compound	symmetry	system	functional	remark	result
bismuth zinc vanadium oxide BiZn₂VO₆	P1̄, No. 2	F-on-O substitution (F_{O}), site 2i at 0.36 0.19 0.49	r2SCAN with HSE06 band edges	further charges may be stable	emission width at 300 K (hole capture at charge 0) 0.60 eV
Ruddlesden-Popper Ba₂ZrO₄	-	vacant Ba site (Va_{Ba})	r2SCAN with HSE06 band edges	further charges may be stable	emission width at 300 K (electron capture at charge -1) 0.68 eV
ScOCl	Pmmn, No. 59	S-on-Cl substitution (S_{Cl})	r2SCAN+rVV10 with HSE06 band edges	-	emission width at 300 K (electron capture at charge 0) 0.58 eV
zircon-type ScVO4	I41/amd	interstitial V	r2SCAN with HSE06 band edges	further charges may be stable	emission width at 300 K (hole capture at charge +2) 0.53 eV